DFT results

formula  symmetry  method  remark  result
Mn4Fe6C  No. 65  r2SCAN  -  magnetic moment 28.33 μB per formula unit
CaCuP2O7  P21/c  LDA  in its own antiferromagnetic order  net magnetic moment 0.00 μB/formula unit
Re2Se4Cl5  No. 1  r2SCAN+rVV10  another spin order may be lower  total spin moment 1.00 μB per formula unit
IrCuO4  No. 65  LDA  -  magnetic moment 0.00 μB per formula unit
pyrite-type rhodium diselenide  -  BLYP  -  magnetic moment 0.00 μB per formula unit
Co3ZnC  No. 221  PBEsol  other calculations of this phase find no net moment  net moment per formula unit 1.01 μB
Y4Mg3Co2  P2/m  r2SCAN+rVV10  -  total spin moment 0.00 μB/formula unit
Zr3Cr2C2N3  No. 160  r2SCAN  another spin order may be lower  net moment 5.12 μB per formula unit
infinite-layer YNiO2  P4/mmm  r2SCAN  doubtful; another spin order may be lower  net moment 0.90 μB per formula unit
spinel titanium disulphide  -  r2SCAN+rVV10  -  total magnetic moment 0.00 μB per formula unit
Si8BC6N  No. 11  r2SCAN  -  total spin moment per formula unit 0.00 μB
KBaAs  No. 194  r2SCAN  -  magnetic moment 0.00 μB per formula unit
BaGa2SiS6  No. 1  r2SCAN+rVV10  -  total spin moment per formula unit 0.00 μB
MnFeF5  No. 15  r2SCAN+U  -  net magnetic moment 0.00 μB per formula unit
Rh3Ga  I4/mmm  PBE  -  magnetic moment 0.00 μB/formula unit
NiCo2Ir2ZnGa2  P4mm  optB88-vdW  another spin order may be lower  net moment 2.43 μB per formula unit
La2CrIr3P4  No. 115  LDA  other calculations of this phase find no net moment  magnetic moment per formula unit 2.45 μB
Ca2NiN2  No. 139  PBE0  -  total spin moment 0.00 μB per formula unit
Ca5Pb2HgBr16  No. 8  HSEsol  -  magnetic moment 0.00 μB/formula unit
beta-sodium ferrite  -  r2SCAN+D3  in its own antiferromagnetic order  net moment per formula unit 0.00 μB
Fe3Ir4Si  No. 139  r2SCAN  not the ground state; doubtful: it relaxed to a cell whose proportions differ from the given one's by over 8%  net moment 12.35 μB per formula unit
Sc3CoAs2  No. 62  r2SCAN  -  net magnetic moment 0.00 μB per formula unit
NaSb  I41/acd  HSE06  -  total magnetic moment 0.00 μB/formula unit
B2 FeCo  No. 221  r2SCAN  -  total spin moment 4.82 μB per formula unit